DFT results

[DFT-r2SCAN] AmSiF7 [P21]: distance between the nearest silicon and fluorine atoms = 1.68 Å, distance between the nearest americium and fluorine atoms = 2.28 Å
[DFT-r2SCAN] PtAg2O4 [C2/m]: 11 component of the elastic stiffness tensor in Voigt notation = 97.3 GPa, 12 component of the elastic stiffness tensor in Voigt notation = 51.3 GPa, 13 component of the elastic stiffness tensor in Voigt notation = 79.7 GPa, 22 component of the elastic stiffness tensor in Voigt notation = 213 GPa, 23 component of the elastic stiffness tensor in Voigt notation = 82.9 GPa, 33 component of the elastic stiffness tensor in Voigt notation = 171 GPa
[DFT-PBEsol] InNaLi2Cl6 [R3], under biaxial strain of -2.4% in the (10-10) plane, other dimensions fixed: softest optical mode frequency at q = 0 (negative if unstable) = 91.85 1/cm
[DFT-r2SCAN] Bi on a Ga2AsP(110) substrate: interfacial energy = 0.64 J/m²
[DFT-r2SCAN] CdMg5O6 [C2/m]: 44 component of the elastic stiffness tensor in Voigt notation = 97.7 GPa, 55 component of the elastic stiffness tensor in Voigt notation = 102 GPa, 66 component of the elastic stiffness tensor in Voigt notation = 112 GPa, 15 component of the elastic stiffness tensor in Voigt notation = 18.0 GPa, 25 component of the elastic stiffness tensor in Voigt notation = -17.6 GPa, 35 component of the elastic stiffness tensor in Voigt notation = -1.5 GPa
[DFT-r2SCAN] RhIr2 [P-3m1]: shortest Ir–Ir distance = 2.70 Å, shortest Rh–Rh distance = 2.71 Å
[SOGGA] FeNiZn4Cd2 [P4/mmm]: DOS within ~0.4 eV of EF = 0.504 states/eV per atom, degree of spin polarisation around EF = -31.53 %, maximum local spin moment = 2.257 μ_B
[PBEsol+D3] HgSiF6 [R-3], on the lattice of HgGeF6: softest optical mode frequency at q = 0 (negative if unstable) = 108.2 1/cm
[r²SCAN+U] Fe3Sb4O6F6 [R3m]: distance between the nearest antimony and oxygen atoms = 1.98 Å, distance between the nearest iron and fluorine atoms = 2.07 Å
[DFT-r2SCAN] EuMgGa3 [I-4m2]: wavelength at the reflectance minimum = 690 nm, reflectance at the dip = 53 %
[DFT-PBEsol] Au5Pb [R32]: softest optical mode frequency at q = 0 (negative if unstable) = 29.09 1/cm
[r²SCAN + spin-orbit coupling] orthorhombic tantalum nickel selenide (remark: The undoped crystal's own electrons and holes change the coefficient by 10 μV/K or more up to 10²⁰ per cm³ at 300 K, up to 10²¹ at 600 K and up to 10²¹ at 900 K, and the second set's often at heavier doping and lower temperature too. Those values, of which some even have their sign reversed, hang on the overlap, and on giving electrons and holes the same relaxation time. r2SCAN can close a real gap): Sa (undoped, 600 K) = -24 μV/K, Sa (undoped, 900 K) = -38 μV/K, Seebeck coefficient Sb of the undoped material at 300 K = -38 μV/K, Seebeck coefficient Sb of the undoped material at 600 K = -51 μV/K, Seebeck coefficient Sb of the undoped material at 900 K = -27 μV/K
[r²SCAN+rVV10] SnO2-In2O3-ZnO-Ga2O3 glass (molar ratio 37.7:18.2:32.5:11.7) (remark: a learned potential made the glass): mass density = 6.29 g/cm^3
[r²SCAN + spin-orbit coupling] Ca2MgAs2 [Cmc21]: energy separation between the VBM and the split-off band = 0.23 eV, SOC-induced valence-band spin splitting = 36 meV, spin-splitting parameter α of the valence band = 0.41 eV Å, SOC-induced conduction-band spin splitting = 0.00 meV
[DFT-r2SCAN] CeCdV2O8 [I-4m2]: formation enthalpy = -2.67 eV/atom
[DFT-HSE06] In2Sn2IBr5 [Cm]: atomic volume = 39.3 Å3/atom